DFT results

According to r2SCAN+rVV10 with HSE06 band edges, Fm-3m PbS(110) on P3221 SiO2(10-11), fit 2 has a valence band offset E_v(PbS) − E_v(SiO2) of 3.43 eV and a conduction band offset E_c(PbS) − E_c(SiO2) of -3.99 eV. According to r2SCAN+rVV10 with HSE06 band edges, P63/mmc BaNiO3(11-20) on Fm-3m PbTe(110) has a valence band offset E_v(BaNiO3) − E_v(PbTe) of -2.85 eV. At the r2SCAN+rVV10 with HSE06 band edges level, a film of Te (10-10) on AlN (10-10) shows a valence band offset E_v(Te) − E_v(AlN) of 2.27 eV and a conduction band offset E_c(Te) − E_c(AlN) of -2.96 eV. At the r2SCAN+rVV10 with HSE06 band edges level, a film of Sb2TeSe2 (0001) on InP (111)A, fit 2 shows a valence band offset E_v(Sb2TeSe2) − E_v(InP) of -0.492 eV and a conduction band offset E_c(Sb2TeSe2) − E_c(InP) of -1.37 eV. At the r2SCAN+rVV10 with HSE06 band edges level, a film of SrCuAs (0001) on MoSe2 (0001) shows a valence band offset E_v(SrCuAs) − E_v(MoSe2) of 1.41 eV and a conduction band offset E_c(SrCuAs) − E_c(MoSe2) of 0.528 eV. According to HSE, a film of ZnSnAs2 (110) on AgInSe2 (110) (remark: not checked against measurements) has a valence band offset E_v(ZnSnAs2) − E_v(AgInSe2) of 0.57 eV and a conduction band offset E_c(ZnSnAs2) − E_c(AgInSe2) of 0.34 eV. According to r2SCAN+rVV10 with HSE06 band edges, a film of BAs (110) on InGaZnO4 (11-20) has a valence band offset E_v(BAs) − E_v(InGaZnO4) of 2.46 eV and a conduction band offset E_c(BAs) − E_c(InGaZnO4) of 1.23 eV. According to r2SCAN+rVV10 with HSE06 band edges, a film of Bi2Al4O9 (100) on BaMgF4 (010) has a valence band offset E_v(Bi2Al4O9) − E_v(BaMgF4) of 2.92 eV and a conduction band offset E_c(Bi2Al4O9) − E_c(BaMgF4) of -2.68 eV.